First-principles data

Formula & Symmetry & Theory & Result \\
\hline
NbYO₄ & #13 & DFT-PBEsol & volume of the conventional unit cell (Z = 2) 144.3 Å³; volume per atom 12.02 Å³ \\
Ru₈TiGe₃Si₄ & #221 & revTPSS & volume of the conventional unit cell 206.9 Å³; number of atoms in the cell 16 \\
La2IrPd & P21/m & DFT-PBEsol & volume of the conventional unit cell (8 atoms) 189.9 Å³ \\
Ga4Al4Se7S & P3m1 & PET-MAD-S 1.6+D3(BJ) (machine-learned potential) & volume of the conventional unit cell 386.7 Å³; number of atoms in the cell 16 \\
SnNaCl₃ & #8 & DFT-PBEsol & volume of the conventional unit cell (Z = 2) 289.7 Å³; volume per atom 28.97 Å³ \\
Re₂EuB₆ & #65 & DFT-PBE & volume of the conventional unit cell (Z = 2) 189.5 Å³ \\
Sc2AlN3 & C2/c & DFT-PBEsol & volume of the conventional unit cell (24 atoms) 247.0 Å³ \\
HfCrNSe₂ & #11 & r²SCAN+rVV10 & volume of the conventional unit cell (60 atoms) 1042 Å³; volume per atom 17.37 Å³ \\
TiSiO₄ & #65 & DFT-PBEsol & volume of the conventional unit cell (12 atoms) 110.1 Å³; volume per atom 9.178 Å³ \\
Ti₂Ba₂O₅S & #25 & MACE-MPA-0 (machine-learned potential) & volume of the conventional unit cell 155.2 Å³; number of formula units Z 1; volume per atom 15.52 Å³ \\
AlTe & C2/m & r²SCAN+rVV10 & volume of the conventional unit cell 270.2 Å³; number of formula units Z 4; volume per atom 33.78 Å³ \\
ZrRb₂F₆ & #164 & r²SCAN+D4 & volume of the conventional unit cell 153.4 Å³; number of atoms in the cell 9 \\
ZrTe2 & P-3m1 & DFT-PBEsol & volume of the conventional unit cell 85.50 Å³; number of formula units Z 1 \\
GaAuPdPt & #99 & DFT (r2SCAN) & volume of the conventional unit cell (4 atoms) 61.42 Å³; volume per atom 15.36 Å³ \\
UCrBa₂S₆ & #12 & DFT (r2SCAN) & volume of the conventional unit cell 485.0 Å³; number of atoms in the cell 20 \\
Ca₄Mg₂As₂BiSb & #8 & hybrid DFT (HSE06) & volume of the conventional unit cell 569.4 Å³; number of atoms in the cell 20 \\
Ca3Sr & Pm-3m & optB88-vdW & volume of the conventional unit cell 178.4 Å³; number of formula units Z 1 \\
(NO)(BF4) & Pnma & r²SCAN+rVV10 & volume of the conventional unit cell 324.5 Å³; number of formula units Z 4; volume per atom 11.59 Å³ \\
PtFe₇ & #229 & MACE-MPA-0 (machine-learned potential) & volume of the conventional unit cell 200.7 Å³; number of atoms in the cell 16 \\
Mo₃Ta₂Nb & #38 & HISS & volume of the conventional unit cell (12 atoms) 198.0 Å³ \\
K₂IF & #123 & PBE+D3(BJ) & volume of the conventional unit cell (Z = 1) 138.4 Å³ \\
Ru₄Nb₃Zr & #47 & DFT (r2SCAN) & volume of the conventional unit cell 129.5 Å³; number of formula units Z 1 \\
Ni₂RuV & #123 & HISS & volume of the conventional unit cell 45.75 Å³; number of formula units Z 1; volume per atom 11.44 Å³ \\
Na₂As₂Se₃S & #1 & DFT (r2SCAN) & volume of the conventional unit cell 202.2 Å³; number of atoms in the cell 8 \\
Ba3CaSi2O8 & P-3m1 & DFT (r2SCAN) & volume of the conventional unit cell (14 atoms) 213.6 Å³ \\
W₃Mo₅ & #65 & EAM (force field) & volume of the conventional unit cell (16 atoms) 253.4 Å³ \\
BaMgTe2 & P4/mmm & PET-OMAD-S (machine-learned potential) & volume of the conventional unit cell 141.4 Å³; number of atoms in the cell 4 \\
Al₄GaRu₄Ge & #51 & DFT (r2SCAN) & volume of the conventional unit cell (20 atoms) 273.2 Å³; volume per atom 13.66 Å³ \\
MoPdO₄ & #65 & r²SCAN+U & volume of the conventional unit cell 133.3 Å³; number of formula units Z 2 \\
Ag₃TiS₄ & #215 & DFT (r2SCAN) & volume of the conventional unit cell (8 atoms) 218.0 Å³ \\
L12 Cu₃Pd & #221 & DFT-PBEsol & volume of the conventional unit cell 48.78 Å³; number of formula units Z 1 \\
V₃WSe₈ & #8 & r²SCAN+D3(BJ) & volume of the conventional unit cell (Z = 2) 484.6 Å³ \\